First-principles data

| Formula | Symmetry | Method | Result |
|---|---|---|---|
| RhCo3Ag3Pt | P-4m2, No. 115 | PBEsol+DMFT | maximum long-time d-shell magnetic moment in the paramagnetic phase 1.803 Bohr magnetons; max. instantaneous d moment 1.947 Bohr magnetons |
| TiSe | Pnma, No. 62 | PBEsol+DMFT | maximum long-time d-shell magnetic moment in the paramagnetic phase 0.228 Bohr magnetons; max. instantaneous d moment 1.635 Bohr magnetons; quasiparticle mass enhancement 1.347 |